DFT results

r2SCAN+D4 run on Ag2ZrBr6 in R-3 finished: crystallographic density Dx = 5.00 g/cm^3, ΔE vs. competing phases = 7 meV atom⁻¹
PBEsol run on gamma-VH2 finished: crystallographic density Dx = 4.868 g/cm^3, mean nearest-neighbour distance = 1.804 angstrom, unit-cell parameter a = 4.165 angstrom, mean bond length between the V site and its 8 nearest neighbours = 1.804 angstrom [measured: density = 4.51 g/cm³, a = 4.275 Å (CaF2 type)]
r2SCAN run on AlPd2LiO6 in C2/m finished: crystallographic density Dx = 5.13 g/cm^3, atomization energy per atom = 4.48 eV/atom
r2SCAN run on GaCoMn4 in Pmn21 finished: crystallographic density Dx = 7.11 g/cm^3, atomization energy per atom = 3.58 eV/atom, DOS at EF = 0.45 per eV per atom
r2SCAN+U run on FeLiO2 in Pnnm finished: crystallographic density Dx = 4.52 g/cm^3, ΔE vs. competing phases = 78 meV atom⁻¹ [measured: FeLiO2 (cubic, Fm-3m): density = 4.368 g/cm³ (single crystal)]
r2SCAN+U run on Mo2NaF6 in Cmme finished: crystallographic density Dx = 3.49 g/cm^3, ΔE vs. competing phases = 301 meV atom⁻¹, DOS at EF = 0.10 per eV per atom
PBE run on Sr2Bi3 in Pnna finished: crystallographic density Dx = 7.36 g/cm^3, ΔE vs. competing phases = -12 meV atom⁻¹, atomization energy per atom = 2.87 eV/atom, DOS at EF = 0.31 per eV per atom
PBE run on GaCrSe3 in Fddd finished: crystallographic density Dx = 5.36 g/cm^3, ΔE vs. competing phases = 63 meV atom⁻¹, atomization energy per atom = 3.44 eV/atom
r2SCAN run on ZnCdAuCu in P4/nmm finished: crystallographic density Dx = 11.55 g/cm^3, atomization energy per atom = 2.58 eV/atom, DOS at EF = 0.23 per eV per atom
r2SCAN run on SnIn3Ba in I4mm finished: crystallographic density Dx = 6.40 g/cm^3, ΔE vs. competing phases = 16 meV atom⁻¹, atomization energy per atom = 2.97 eV/atom, DOS at EF = 0.26 per eV per atom
PBE run on 3R-Ta2CS2 finished: crystallographic density Dx = 8.10 g/cm^3, ΔE vs. competing phases = 36 meV atom⁻¹, atomization energy per atom = 6.96 eV/atom, DOS at EF = 0.13 per eV per atom
r2SCAN+rVV10 run on AlLiCl4 in I-4 finished: crystallographic density Dx = 1.96 g/cm^3, ΔE vs. competing phases = 5 meV atom⁻¹, atomization energy per atom = 3.72 eV/atom
r2SCAN+U run on AlScO3 in P63/mmc finished: crystallographic density Dx = 3.85 g/cm^3 [measured: AlScO3 (perovskite, Pnma): density = 4.28 g/cm³]
PBEsol run on WHgO4 in C2/c finished: crystallographic density Dx = 9.16 g/cm^3 [measured: density = 9.212 g/cm³ (monoclinic)]
PBE run on TaTiN2 in P63/mmc finished: crystallographic density Dx = 10.47 g/cm^3, ΔE vs. competing phases = 48 meV atom⁻¹, atomization energy per atom = 7.37 eV/atom, DOS at EF = 0.64 per eV per atom
r2SCAN+rVV10 run on ThCsBrCl4 in P21/c finished: crystallographic density Dx = 4.12 g/cm^3, ΔE vs. competing phases = 20 meV atom⁻¹, atomization energy per atom = 4.43 eV/atom
r2SCAN run on YScNi2P2 in Pmn21 finished: crystallographic density Dx = 5.77 g/cm^3, ΔE vs. competing phases = 95 meV atom⁻¹, atomization energy per atom = 5.25 eV/atom, DOS at EF = 0.08 per eV per atom
r2SCAN run on Cd2Ba in Imma finished: crystallographic density Dx = 6.30 g/cm^3, atomization energy per atom = 1.77 eV/atom, DOS at EF = 0.58 per eV per atom
r2SCAN run on NiMnLiGe in F-43m finished: crystallographic density Dx = 6.38 g/cm^3, atomization energy per atom = 3.59 eV/atom, DOS at EF = 0.253 per eV per atom
r2SCAN+U run on CoTl3F6 in R-3m finished: crystallographic density Dx = 6.92 g/cm^3
rev-vdW-DF2 run on PbBi2Te2S2 in R-3m finished: crystallographic density Dx = 7.41 g/cm^3, ΔE vs. competing phases = -2 meV atom⁻¹ [measured: PbBi2Te2S2 (aleksite, P-3m1): density = 7.59 g/cm³ (calculated from X-ray cell)]
r2SCAN run on NiPb6 in I4/mmm, no spin finished: crystallographic density Dx = 10.72 g/cm^3, atomization energy per atom = 3.02 eV/atom, DOS at EF = 0.54 per eV per atom
PBE run on BeSiO3 in R-3c finished: crystallographic density Dx = 3.77 g/cm^3, ΔE vs. competing phases = 288 meV atom⁻¹, atomization energy per atom = 6.01 eV/atom
r2SCAN run on Ra2LaOsO6 in Pc finished: crystallographic density Dx = 8.59 g/cm^3, ΔE vs. competing phases = 181 meV atom⁻¹, atomization energy per atom = 5.65 eV/atom
r2SCAN run on InHgCa in Pnma finished: crystallographic density Dx = 7.61 g/cm^3, ΔE vs. competing phases = 0 meV atom⁻¹, atomization energy per atom = 2.21 eV/atom, DOS at EF = 0.30 per eV per atom
r2SCAN run on AlNb2Sb3 in P-4m2 finished: crystallographic density Dx = 7.81 g/cm^3, ΔE vs. competing phases = 24 meV atom⁻¹, atomization energy per atom = 4.35 eV/atom, DOS at EF = 0.19 per eV per atom
PBEsol run on Al4La in I4/mmm finished: crystallographic density Dx = 3.949 g/cm^3, mean nearest-neighbour distance = 2.734 angstrom, unit-cell parameter a = 4.296 angstrom, cell parameter along the c axis = 11.25 angstrom, mean bond length between the La site and its 16 nearest neighbours = 3.416 angstrom [measured: density = 4.08 g/cm³ (tetragonal, X-ray density), a = 4.48 Å (D1_3)]
r2SCAN+rVV10 run on MnCuRbTe2 in Cmme finished: crystallographic density Dx = 5.44 g/cm^3, ΔE vs. competing phases = -7 meV atom⁻¹, atomization energy per atom = 3.41 eV/atom
r2SCAN run on NiCsF4 in Pbam finished: crystallographic density Dx = 4.82 g/cm^3, ΔE vs. competing phases = 55 meV atom⁻¹, atomization energy per atom = 3.87 eV/atom
r2SCAN+rVV10 run on PbHB2O4F in P1 finished: crystallographic density Dx = 5.98 g/cm^3, ΔE vs. competing phases = 37 meV atom⁻¹, atomization energy per atom = 5.60 eV/atom
r2SCAN run on Sn2TmLi in P4/mmm finished: crystallographic density Dx = 7.52 g/cm^3, DOS at EF = 0.533 per eV per atom
r2SCAN run on Th2Pd2Sn in C2/c finished: crystallographic density Dx = 11.20 g/cm^3, ΔE vs. competing phases = 124 meV atom⁻¹, atomization energy per atom = 5.44 eV/atom, DOS at EF = 1.00 per eV per atom